Task: estimate the DFT-HSE06 result for EuRu2As2 (I4/mmm).
Answer: total moment μ_tot 7.01 μB per formula unit

Task: estimate the PBEsol+U result for rhombohedral CoPdOTe (R3m) (remark: another spin order may be lower).
Answer: total spin moment 2.68 μB/formula unit

Task: estimate the DFT-r2SCAN result for MnPt4CoNi3 (Imm2) (remark: another spin order may be lower).
Answer: total moment μ_tot 8.97 μB per formula unit

Task: estimate the DFT-r2SCAN result for ScTi14Re5OsB18 (Amm2).
Answer: magnetic moment 0.00 μB/formula unit

Q: What does r2SCAN+rVV10 give for Ca2Rh3Co (R-3m) (remark: another spin order may be lower)?
A: The magnetic moment is 2.10 μB/formula unit.

Task: estimate the DFT-PBEsol result for monoclinic VCo2Li3O6 (C2/m) (remark: another spin order may be lower).
Answer: total magnetic moment per formula unit 2.00 μB

Task: estimate the DFT-r2SCAN result for trigonal CrTi4Ge3 (P-31m).
Answer: net moment 0.74 μB/formula unit

Task: estimate the vdW-DF-cx result for MgCrSi4O10 (P4/ncc) (remark: other calculations of this phase find no net moment).
Answer: net magnetic moment 4.0 μB per formula unit

Q: What does DFT-r2SCAN give for orthorhombic In5Ti2 (Cmmm)?
A: The net magnetic moment is 0.00 μB per formula unit.

Task: estimate the DFT-r2SCAN result for monoclinic Mg3Ba2Si4 (C2/m) (remark: the magnetic order is undecided).
Answer: total moment μ_tot 0.54 μB per formula unit

Task: estimate the r2SCAN+rVV10 result for orthorhombic Al3AgAs2Te2 (Cmm2).
Answer: total moment μ_tot 0.00 μB per formula unit

Task: estimate the DFT-r2SCAN result for Chevrel-phase Mo6DySe8 (remark: 4f moments left out).
Answer: total spin moment per formula unit 0.00 μB